DFT results

1. BaLaCuS3 (Pnma): r²SCAN+rVV10 electron density of states mass 0.79 m_e, effective density of conduction states at 300 K 1.7e+19 per cm³, distance to the next conduction band 0.15 eV, hole mass 2.1 m_e, hole density of states mass 3.6 m_e, effective density of valence states at 300 K 1.7e+20 per cm³
2. pakhomovskyite (Co3(PO4)2·8H2O): r²SCAN+U+rVV10 electron density of states mass 16 m_e, effective density of conduction states at 300 K 1.7e+21 per cm³, distance to the next conduction band of its spin 1.00 eV, distance to the conduction bottom of the other spin 0.37 eV, hole mass 8.0 m_e, hole mass within layers 5.3 m_e
3. Li4ScOsO6 (No. 5): r2SCAN meta-GGA electron density of states mass 8.4 m_e, effective density of conduction states at 300 K 6.1e+20 per cm³, distance to the next conduction band of its spin 0.01 eV, hole mass 5.8 m_e, hole density of states mass 5.2 m_e, effective density of valence states at 300 K 2.9e+20 per cm³
4. PbVO2(SeO3)F (No. 61): r2SCAN meta-GGA electron density of states mass 18 m_e, effective density of conduction states at 300 K 1.9e+21 per cm³, distance to the next conduction band 0.00 eV, hole mass 4.1 m_e, hole density of states mass 3.2 m_e, effective density of valence states at 300 K 1.4e+20 per cm³
5. CdScIO6 (No. 163): r2SCAN meta-GGA electron density of states mass 0.45 m_e, effective density of conduction states at 300 K 7.6e+18 per cm³, distance to the next conduction band 0.79 eV, hole mass 3.1 m_e, hole density of states mass 5.5 m_e, effective density of valence states at 300 K 3.2e+20 per cm³
6. C14H8Mn2N2O10 (No. 14): r²SCAN+rVV10 electron density of states mass 7.4 m_e, effective density of conduction states at 300 K 5e+20 per cm³, distance to the next conduction band of its spin 0.00 eV, hole density of states mass 17 m_e, effective density of valence states at 300 K 1.8e+21 per cm³, distance to the next valence band of its spin 0.00 eV
7. C10H17N3O4 (No. 4): r²SCAN+rVV10 electron density of states mass 7.8 m_e, effective density of conduction states at 300 K 5.5e+20 per cm³, distance to the next conduction band 0.00 eV, hole mass 15 m_e, hole density of states mass 12 m_e, effective density of valence states at 300 K 1e+21 per cm³
8. Sr4Bi4Mn2Nb4O23 (No. 12): r²SCAN+U electron density of states mass 1.4 m_e, effective density of conduction states at 300 K 4e+19 per cm³, distance to the next conduction band of its spin 0.00 eV, hole mass 2.7 m_e, hole density of states mass 4.6 m_e, effective density of valence states at 300 K 2.5e+20 per cm³